Simulation summary

With phonons alone in r²SCAN, at 300 K, we obtain for orthorhombic Sn2Cu4Nd3Ge2 (Immm) an electron mean free path λ at 300 K (r2SCAN) of 16.4 nm. With r²SCAN+rVV10, we obtain for orthorhombic VAgK2S4 (Fddd) a V–S nearest-neighbor distance of 2.17 Å, an Ag–S nearest-neighbor distance of 2.50 Å and a K–S nearest-neighbor distance of 3.23 Å.